compound  symmetry  functional  BSE-calculated cross-section σ at the first peak of the oxygen K-edge NEXAFS spectrum [Mb]
Ca4F6O2  Cmmm  the Bethe-Salpeter equation for an X-ray absorption spectrum (on r2SCAN's bands)  5.01